Q: What does WC give for the magnesium hafnium tin oxide Mg$_4$HfSnO$_8$ [F-43m, cubic]?
A: The volume of the unit cell (Z = 4) is 644.9 Å³.

Q: What does DFT (r2SCAN) give for Ta2Nb3C5 [C2/m]?
A: The cell volume is 224.3 Å³ and the number of formula units Z is 2.

Q: What does rev-vdW-DF2 give for the copper indium nickel fluoride Cu$_2$InNiF$_8$ [Cmmm, orthorhombic]?
A: The unit cell volume is 306.8 Å³ and the number of atoms in the cell is 24.

Task: estimate the HSE06+D3(BJ) result for ordered MoTe₀.₂₅S₀.₂₅Se₁.₅ [Cm, #8].
Answer: unit cell volume (24 atoms) 457.2 Å³ and volume per atom 19.05 Å³

Q: What does DFT (r2SCAN) give for SnTiMg$_5$Sr$_2$K$_2$Sb$_6$TeO$_{30}$ [P3, trigonal]?
A: The unit cell volume is 628.3 Å³ and the number of formula units Z is 1.

Q: What does DFT (r2SCAN) give for the Nb-Co-Pt compound Nb$_4$CoPt$_3$ [Pmm2, orthorhombic]?
A: The volume of the conventional unit cell (Z = 1) is 127.1 Å³.

Task: estimate the r2SCAN+rVV10 result for double perovskite BiLuSr$_2$O$_6$.
Answer: conventional cell volume (Z = 2) 287.4 Å³ and volume per atom 14.37 Å³

Task: estimate the DFT (r2SCAN) result for PbHfO3 [R-3].
Answer: unit cell volume (hexagonal axes, Z = 6) 522.6 Å³ and volume per atom 17.42 Å³

Task: estimate the DFT (r2SCAN) result for the Mo-Al compound MoAl$_5$ [P6$_3$22, hexagonal].
Answer: unit cell volume 181.6 Å³ and number of formula units Z 2

Task: estimate the GAM result for MoPtNi2 [Pmm2].
Answer: unit cell volume 53.16 Å³, number of atoms in the cell 4 and volume per atom 13.29 Å³

Q: What does DFT-PBEsol give for Li$_2$WO$_6$Te [P2$_1$/c, monoclinic]?
A: The cell volume (Z = 4) is 481.2 Å³ and the volume per atom is 12.03 Å³.

Task: estimate the DFT-PBE result for the Lu-Cu-Al compound LuCu$_6$Al$_6$ [Immm, orthorhombic].
Answer: volume of the conventional unit cell 379.1 Å³, number of atoms in the cell 26 and volume per atom 14.58 Å³

Q: What does DFT (r2SCAN) give for the Y-Ni-Au compound Y$_3$Ni$_2$Au$_2$ [P-1, triclinic]?
A: The cell volume is 146.9 Å³, the number of atoms in the cell is 7 and the volume per atom is 20.99 Å³.

Q: What does DFT-PBE give for bixbyite Ga$_2$O$_3$?
A: The unit cell volume is 834.6 Å³ and the number of atoms in the cell is 80.

Task: estimate the DFT-PBEsol result for PtCoGeSi [P4mm].
Answer: cell volume V (4 atoms) 53.69 Å³

Task: estimate the DFT (r2SCAN) result for the magnesium aluminum chromium sulfide Mg$_2$AlCr$_3$S$_8$ [R-3m, rhombohedral].
Answer: volume of the unit cell (hexagonal axes, Z = 3) 790.4 Å³ and volume per atom 18.82 Å³

Q: What does PBE+U give for Cs2Ni4O7 [P-31m]?
A: The cell volume is 177.3 Å³ and the number of atoms in the cell is 13.

Task: estimate the hybrid DFT (HSE06) result for the rubidium lead gallium oxide RbPbGaO$_4$ [I-4, tetragonal].
Answer: unit cell volume 276.4 Å³ and number of formula units Z 2

Task: estimate the r2SCANh result for Ti$_{15}$MnSr$_4$Ba$_{12}$O$_{48}$ [Cm, monoclinic].
Answer: unit cell volume 2037 Å³ and number of formula units Z 2

Task: estimate the DFT (r2SCAN) result for the Cu-Zn-Al compound CuZn$_2$Al [I4/mmm, tetragonal].
Answer: unit cell volume (Z = 2) 109.4 Å³

Task: estimate the DFT (r2SCAN) result for the zirconium vanadium silicide Zr$_2$V$_3$Si$_4$ [P2$_1$/c, monoclinic].
Answer: unit cell volume 267.7 Å³, number of atoms in the cell 18 and volume per atom 14.87 Å³

Q: What does HSE12 give for the tin germanide SnGe$_2$ [P-3m1, trigonal]?
A: The cell volume V is 159.8 Å³ and the number of formula units Z is 2.

Q: What does PET-MAD-S 1.6 (machine-learned potential) give for the cesium tin fluoride CsSnF$_3$ [Pm-3m, cubic]?
A: The conventional cell volume is 105.7 Å³ and the number of atoms in the cell is 5.

Task: estimate the r2SCAN+rVV10 result for LiGeN [R-3m, rhombohedral].
Answer: unit cell volume (hexagonal axes) 226.4 Å³, number of formula units Z 6 and volume per atom 12.58 Å³

Task: estimate the DFT (r2SCAN) result for the Ca-Cu-In compound Ca$_2$CuIn [Amm2, orthorhombic].
Answer: unit cell volume 421.8 Å³ and number of formula units Z 4

Task: estimate the DFT-PBE result for B2 AuY [Pm-3m, cubic].
Answer: volume of the unit cell 46.83 Å³, number of atoms in the cell 2 and volume per atom 23.42 Å³

Q: What does DFT (r2SCAN) give for the Mg-Zr compound Mg$_5$Zr$_4$ [I4/mmm, tetragonal]?
A: The cell volume (Z = 2) is 410.0 Å³.

Task: estimate the PET-OMat-S (machine-learned potential) result for the tantalum molybdenum carbide TaMoC$_2$ [P-6m2, hexagonal].
Answer: cell volume V (4 atoms) 43.87 Å³ and volume per atom 10.97 Å³

Q: What does DFT-PBEsol give for rock-salt SrSe [Fm-3m]?
A: The unit cell volume (8 atoms) is 237.8 Å³.

Q: What does DFT (r2SCAN) give for the lead tin sulfide Pb$_4$SnS$_5$ [R-3m, rhombohedral]?
A: The volume of the conventional unit cell (hexagonal axes) is 787.2 Å³ and the number of formula units Z is 3.

Task: estimate the DFT (r2SCAN) result for Mn3PtB4 [Pmmm].
Answer: volume of the unit cell (Z = 1) 76.08 Å³

Q: What does DFT (r2SCAN) give for Pt3Cu2Ga [Cmmm]?
A: The conventional cell volume (Z = 4) is 330.7 Å³.